Simulation summary

formula & symmetry & method & result \\
\hline
MgCu$_{2}$Zn$_{2}$O$_{5}$ & R3m, no. 160 & SevenNet-l3i5 (machine-learned potential) & volume of the unit cell (hexagonal axes) 362.8 Å³; number of atoms in the cell 30; volume per atom 12.09 Å³ \\
TaWS$_{4}$ & Cm, no. 8 & r²SCAN+D3(BJ)-ATM & unit cell volume 225.1 Å³; number of formula units Z 2; volume per atom 18.76 Å³ \\
ZnInGaTe$_{4}$ & C2, no. 5 & DFT (r2SCAN) & unit cell volume (14 atoms) 454.5 Å³ \\
corundum (Al$_{2}$O$_{3}$) & - & DFT (LDA) & unit cell volume (hexagonal axes) 251.3 Å³; number of formula units Z 6 \\
Pb$_{2}$TiSnO$_{6}$ & P4mm, no. 99 & PBEsol+U & unit cell volume (10 atoms) 133.1 Å³ \\
α-Mg$_{2}$V$_{2}$O$_{7}$ & P2$_{1}$/c, no. 14 & r²SCAN+U & conventional cell volume 514.8 Å³; number of formula units Z 4 \\
InTe$_{2}$ & Pa$\bar{3}$, no. 205 & r²SCAN+D3(BJ) & unit cell volume (Z = 4) 404.7 Å³; volume per atom 33.72 Å³ \\
Pb$_{3}$SnO$_{4}$ & Pm, no. 6 & DFT (LDA) & unit-cell volume 140.1 Å³; number of formula units Z 1; volume per atom 17.51 Å³ \\
Zr4Ir & I4/m & DFT (r2SCAN) & unit-cell volume (10 atoms) 208.3 Å³; volume per atom 20.83 Å³ \\
InAl$_{3}$N$_{3}$P & Amm2, no. 38 & AM05 & conventional cell volume (Z = 2) 218.7 Å³; volume per atom 13.67 Å³ \\
Li$_{2}$Sn$_{2}$Te$_{3}$ & P2$_{1}$/c, no. 14 & DFT (PBEsol) & cell volume V 393.9 Å³; number of formula units Z 2 \\
Sr$_{3}$MgO$_{4}$ & Pm$\bar{3}$m, no. 221 & DFT (LDA) & unit cell volume 119.4 Å³; number of formula units Z 1 \\